According to DFT-r2SCAN, P3RhSi3 (P1, no. 1) has a bulk modulus of 132 GPa. According to PET-MAD-S 1.6 (machine-learned potential), ordered In0.2Ga0.4Al0.4P (I-4m2, no. 119) has a lowest optical phonon at the zone centre (negative if imaginary) of 67.25 cm⁻¹. According to SevenNet-0 (machine-learned potential), La4N3 (I4/mmm, no. 139) (remark: without LO-TO splitting) has a top optical phonon of 236 cm⁻¹. At the r2SCAN with spin–orbit coupling level, Na5NiO2S (P4/mmm, no. 123) shows a magnetic anisotropy constant of 0.19 MJ/m³ and a magnetic anisotropy energy of 0.20 meV per magnetic atom. At the DFT-r2SCAN level, F2STh (Pmmn, no. 59) shows a hole mass (along b) of 0.36 m_e, a hole mass (along a) of 0.84 m_e and a hole mass (along c) of 2.6 m_e. As measured, GaAs0.5P0.5 (alloy, F-43m) has a thermal conductivity of 0.14 W/(cm K), or 14 W/(m K) (polycrystal, 273 K, Te-, Se- or Si-doped, n = 2-4e18 cm-3). At the Boltzmann equation in r2SCAN+rVV10 level, CuPt-ordered GaAs0.5P0.5 shows a share of the lattice thermal conductivity that is tunnelling between modes at 300 K by the Boltzmann equation in r2SCAN of 0.19 %, a ratio of the best direction's lattice thermal conductivity to the worst's at 300 K by the Boltzmann equation in r2SCAN of 1.09, a lattice thermal conductivity in its worst direction at 300 K by the Boltzmann equation in r2SCAN of 40.50 W/(m K), a mean width of the phonons, as a share of their frequency, at 300 K by the Boltzmann equation in r2SCAN of 0.57 % and a mean lattice thermal conductivity at 300 K by the Boltzmann equation in r2SCAN of 43.02 W/(m K). According to r2SCAN+rVV10, an ultrathin sheet of Cl6MgMn2 (C2/m, no. 12) (1 layer thick) (remark: not the ground state) has a cleavage energy of 0.19 J/m². According to DFT-r2SCAN, C3Hf4N (Pm-3m, no. 221) has a colour CIELAB (L*) of 64, a colour CIELAB (a*) of 1 and a colour CIELAB (b*) of 0.00. At the DFT-r2SCAN level, Lu4O5 (I4cm, no. 108) (remark: the magnetic order is undecided) shows a net moment of 0.11 μB per atom. At the r2SCAN+rVV10 level, BiHgKS3 (P21/m, no. 11) shows a field gradient Vzz (K) of 0.26 ×10²¹ V/m², a field gradient's asymmetry (K) of 0.86, a quadrupole coupling size (K) of 0.377 MHz, a highest NQR line (K) of 0.211 MHz, a field gradient Vzz (Bi) of -29.7 ×10²¹ V/m² and a field gradient's asymmetry (Bi) of 0.10. At the r2SCAN+U level, MgNiO9P2Sn (Pnma, no. 62) shows a mean Bader basin volume (Mg) of 6.0 Å³, a mean Bader basin volume (Ni) of 9.2 Å³, a mean Bader basin volume (Sn) of 10.0 Å³, a mean Bader basin volume (P) of 2.8 Å³ and a mean Bader basin volume (O) of 15.6 Å³. According to DFT-r2SCAN, FeLi3N3Sr (R-3, no. 148) has a magnetisation of 0.38 T and a spin polarisation at Fermi level of 100 %. At the r2SCAN+U+rVV10 level, FePtBr6 (C2/c) shows an energy above hull of 0.0 meV/atom, a density of 5.58 g/cm³ and a formation energy with spin-orbit coupling of -0.549 eV/atom. At the DFT-r2SCAN level, Zr4GeN2 (Cmcm) shows a reflectance (450 nm) of 42 %, a reflectance (550 nm) of 51 %, a reflectance (633 nm) of 54 % and a reflectance (650 nm) of 54 %. According to r2SCAN with spin–orbit coupling, Hg2CdTe3 (Cc) (remark: The undoped crystal's own electrons and holes change the coefficient by 10 μV/K or more up to 10¹⁹ per cm³ at 300 K, up to 10¹⁹ at 600 K and up to 10²⁰ at 900 K, and the second set's often at heavier doping and lower temperature too. Those values, of which some even have their sign reversed, hang on the gap, and on giving electrons and holes the same relaxation time. r2SCAN can close a real gap. HSE06 gives these bands a gap of 0.18 eV) has a undoped Seebeck coefficient (best conducting, 300 K) of -67 μV/K, a undoped Seebeck coefficient (best conducting, 600 K) of -63 μV/K, a undoped Seebeck coefficient (best conducting, 900 K) of -58 μV/K, a undoped Seebeck coefficient (second, 300 K) of -67 μV/K, a undoped Seebeck coefficient (second, 600 K) of -63 μV/K and a undoped Seebeck coefficient (second, 900 K) of -57 μV/K. According to r2SCAN+rVV10 with HSE06 band edges, F-43m BAs(110) on R-3m SrZrN2(10-14) has a valence offset (film less substrate) of -0.49 eV and a conduction offset (film less substrate) of 0.11 eV.